DFT results

- Ag2Au2Ga (Cmcm): r2SCAN meta-GGA σ_abs/V for a small spherical nanoparticle in water at λ = 400–700 nm 21 μm²/μm³, σ_abs/V for a small spherical nanoparticle in water at λ = 700–1350 nm 2.2 μm²/μm³
- PdGa5 (P21/m): r2SCAN meta-GGA σ_abs/V for a small spherical nanoparticle in water at λ = 400–700 nm 9.5 μm²/μm³, σ_abs/V for a small spherical nanoparticle in water at λ = 700–1350 nm 3.3 μm²/μm³
- LaCuGa₂ (Cmcm, no. 63): r2SCAN meta-GGA σ_abs/V for a small spherical nanoparticle in water at λ = 400–700 nm 13 μm²/μm³, σ_abs/V for a small spherical nanoparticle in water at λ = 700–1350 nm 3.8 μm²/μm³
- Hf₄C₃As (P6₃/mmc, no. 194): r2SCAN meta-GGA σ_abs/V for a small spherical nanoparticle in water at λ = 400–700 nm 16 μm²/μm³, σ_abs/V for a small spherical nanoparticle in water at λ = 700–1350 nm 6.0 μm²/μm³